{"compound": "monoclinic Gd3SbO3", "space_group": "C2/m, No. 12", "system": "for T = 300 K", "method": "r2SCAN meta-GGA", "median mean free path of heat carriers [nm]": 22, "thermal-conductivity-weighted median phonon group velocity [km/s]": 2.1, "median phonon scattering time for heat-carrying modes [ps]": 10}
{"compound": "tetragonal In2Bi", "space_group": "I4/mmm, No. 139", "method": "r²SCAN+rVV10", "interband part of Im ε(ω) at a photon energy of 3 eV": 12, "interband part of Im ε(ω) at a photon energy of 5 eV": 2.2}
{"compound": "monoclinic mercury(II) hydroxide nitrate (Hg(NO3)(OH))", "space_group": "P2_1/c, No. 14", "method": "r²SCAN+rVV10", "energy above the hull (EAH) [meV per atom]": 0.0, "crystal binding energy relative to isolated atoms [eV per atom]": 3.31, "calculated density [g/cm3]": 5.73, "spin-orbit-corrected formation energy per atom [eV per atom]": -0.555}
{"compound": "monoclinic KGd3O2NI3", "space_group": "C2/m, No. 12", "method": "HSE06 hybrid DFT", "computed smallest direct gap [eV]": 3.25, "bandgap calculated with spin–orbit coupling (SOC) [eV]": 3.05}